| formula | symmetry | system | functional | remark | result | experiment |
|---|---|---|---|---|---|---|
| lutetium aluminum garnet (Lu3Al5O12) | - | Al_i center | DD-RSH-CAM | further charges may be stable | transition level ε(+3/+2) measured from the VBM 6.42 eV; transition level ε(+3/+2) measured down from the CBM 2.11 eV; transition level ε(+2/+1) measured from the VBM 6.61 eV; transition level ε(+2/+1) measured down from the CBM 1.92 eV | - |
| Ca2Zn3Sn | Fmmm | - | DFT-r2SCAN | - | unscreened plasma energy of the conduction electrons 3.38 eV; smallest eigenvalue of the unscreened plasma frequency tensor 3.11 eV; lowest plasmon energy 12.24 eV; plasmonic figure of merit −ε′/ε″ at 633 nm 0.32; α_s (opaque sample) 40 %; visible light transmittance of a 10 nm film 28 % | - |
| TaRu2In | Fm-3m | - | DFT-PBEsol | - | elastic stiffness c44 124.6 GPa; ν_VRH 0.295; longitudinal wave speed c_L in a polycrystal 5.504 km/s; polycrystalline shear wave velocity 2.967 km/s; Θ_D (elastic) 394.4 K | - |
| BaCa5Te6 | C2/m | Mn_Ca center, Wyckoff 2d, x = 0, y = 0.5, z = 0.5 | r²SCAN+rVV10 with HSE06 band edges | - | transition level ε(+1/0) measured from the VBM 0.07 eV; donor ionization energy (+1/0) 2.19 eV | - |
| MgInAlO4 | P4122 | - | DFT-r2SCAN | - | first-neighbor distance r(Al–O) 1.92 Å; first-neighbor distance r(Mg–O) 1.99 Å; first-neighbor distance r(In–O) 2.15 Å | - |
| KB3SeO7 | P21/c | - | DFT-r2SCAN | - | low-frequency dielectric constant 4.3 | - |
| Cu2ZnSiSeS3 | Cm | (010)-oriented surface | DFT-r2SCAN | - | surface formation energy 0.61 J m-2 | - |
| MgMnHfSe4 | Imma | - | DFT-r2SCAN | - | c_v at 298 K 0.290 J/g·K | - |
| Ba2MnSeO6 | P4/mmm | - | DFT-r2SCAN | not the ground state | volume 12.8 Å^3/atom | - |
| ScPd2Ga on a 6H-SiC (000-1) substrate | - | - | r²SCAN with HSE06 band edges | this method failed its lab check | Schottky barrier height for electrons 1.50 eV; Schottky barrier height for holes 1.41 eV | - |
| Ba2PbWO6 | C2/m | - | r²SCAN shifted to the HSE06 gap + spin-orbit coupling | - | calculated absorption onset energy minus bandgap 0.14 eV; direct absorption onset at α = 10 μm⁻¹ 3.30 eV; α_dir(589 nm) 0.00 per μm; ideal solar cell efficiency η (thickness L = 0.5 μm, direct absorption) 7.1 % | - |
| Lu3AlO6 | Cmc21 | - | r²SCAN+rVV10 | without LO-TO splitting | top zone-centre optical mode 774 cm⁻¹ | - |
| TiRuGa | Imma | - | r²SCAN-L | - | density of states within about 0.2 eV of the Fermi energy 1.114 states/eV per atom | - |
| Li2NiHfO4 | P4122 | - | r²SCAN+U | - | volume 9.7 Å^3/atom | - |
| gamma-Na2B4O7 | - | Va_B⁰ center, 2i, frac. coords. 0.27 0.11 0.72, μ_B at the B-rich limit | DFT-r2SCAN | - | formation enthalpy 8.85 eV | - |
| Ca4Ag3Bi8 | P-4m2 | - | r²SCAN+rVV10 | - | reflectivity for light of wavelength 450 nm 38 %; reflectivity for light of wavelength 550 nm 56 %; reflectivity for light of wavelength 633 nm 73 %; reflectivity for light of wavelength 650 nm 73 % | - |
| Y6SbTe3S2 | C2/m | (010)-oriented surface, slab thickness = 18.5 Å | DFT-HSE06 | - | density of states within about 0.2 eV of the Fermi energy 0.426 states/eV per atom | - |
| MnSe2O5 | Pbcn | - | r²SCAN+U | - | ⟨V_Bader⟩(Mn) 10.3 Å3; ⟨V_Bader⟩(Se) 14.7 Å3; ⟨V_Bader⟩(O) 15.1 Å3 | - |
| ZrCuAl2 | P4/mmm | - | DFT-HSE06 | without LO-TO splitting | top zone-centre optical mode 345 cm⁻¹ | - |
| VHf2S2Se4 | C2 | - | PBEsol+DMFT | - | maximum long-time d-shell magnetic moment in the paramagnetic phase 1.216 μB; largest instantaneous d-shell magnetic moment 2.029 μB; m*/m_band 2.110 | - |
| Li2ReO3 | R-3c | - | DFT-r2SCAN | - | energy above hull (E_hull) 123 meV per atom; energy of cohesion 5.05 eV atom⁻¹; density ρ 7.83 g/cm^3; DFT+SOC formation energy -1.836 eV atom⁻¹ | - |
| Na2Ti2O5 | C2/m | - | DFT-HSE06 | - | calculated E_g^dir 5.11 eV; density ρ 2.99 g/cm^3; energy relative to competing phases 30 meV per atom | Na2Ti2O5 (orthorhombic): density 3.42 g/cm³ |
| KNiP3O9 | R3 | - | r²SCAN+U | - | number of electrons in occupied 2p states per O atom 5.0; normalized first moment of the occupied O 2p projected density of states about the VBM -3.15 eV | - |
| Rb2CaNpO6 | Fm-3m | - | DFT-r2SCAN | - | Ca 3d partial density of states at the Fermi level per eV per Ca atom 0.11; Np 6d partial density of states at the Fermi level per eV per Np atom 0.002; Np 5f partial density of states at the Fermi level per eV per Np atom 0.60; O 2p partial density of states at the Fermi level per eV per O atom 1.27 | - |